Simulation summary

We ran r2SCAN on CuRh3La2 in R-3m, no. 166 and found that its bulk modulus is 129 GPa.
When AlFe4W in F-43m, no. 216 is calculated with r2SCAN, the bulk modulus is 174 GPa.
When Zn3Cu2Pd2 in C2/m, no. 12 is calculated with r2SCAN, the bulk modulus is 149 GPa.
We ran r2SCAN on Pd6ZrSc in P4/mmm, no. 123 and found that its bulk modulus is 173 GPa.
We ran r²SCAN+U on CrAgOF4 in P-1, no. 2 and found that its bulk modulus is 60 GPa.
We ran r2SCAN on UK2O4 in I4/mmm, no. 139 and found that its bulk modulus is 67 GPa.
When PtCr2 in Fd-3m, no. 227 is calculated with PBEsol, the bulk modulus is 278 GPa.
We ran r²SCAN+rVV10 on rock-salt LaP in Fm-3m and found that its bulk modulus is 78 GPa. In the lab, it shows a bulk modulus of 67 GPa.
We ran r2SCAN on Sc2B2O in R-3m, no. 166 and found that its bulk modulus is 192 GPa.
We ran r2SCAN on CuIr2Sc3 in Cmmm, no. 65 and found that its bulk modulus is 146 GPa.
We ran r²SCAN+rVV10 on InSn2Sb in Pmma and found that its bulk modulus is 42 GPa.
When Ni3Ge in I4/mmm, no. 139 is calculated with r2SCAN, the bulk modulus is 214 GPa.
When Ca2Zn2Ge in C2/m is calculated with r2SCAN, the bulk modulus is 48 GPa.
We ran r2SCAN on CuSc6Se2 in P-62m, no. 189 and found that its bulk modulus is 80 GPa.
When ZnGe(PO4)2 in C2/m is calculated with r2SCAN, the bulk modulus is 88 GPa.
When Hf2Sb3Te in P21/m is calculated with r²SCAN+rVV10, the bulk modulus is 82 GPa.
We ran r2SCAN on Y6PSe5 in C2/m, no. 12 and found that its bulk modulus is 80 GPa.
When Pt2Fe5 in C2/m, no. 12 is calculated with EAM (force field), the bulk modulus is 238 GPa.
When wurtzite CdSe in P63mc, no. 186 is calculated with B3LYP, the bulk modulus is 44 GPa. In the lab, it shows a bulk modulus of 55 GPa.
When Mg12Nd in I4/mmm, no. 139 is calculated with r2SCAN, the bulk modulus is 41 GPa.
When HoLi3P2 in P-3m1, no. 164 is calculated with r²SCAN+rVV10, the bulk modulus is 68 GPa.
When MgSeO3 in Pnma, no. 62 is calculated with r2SCAN, the bulk modulus is 80 GPa.
When Pb2PtRhTi2 in P-6m2, no. 187 is calculated with r2SCAN, the bulk modulus is 145 GPa.
When InPtF6 in P-1, no. 2 is calculated with r2SCAN, the bulk modulus is 33 GPa.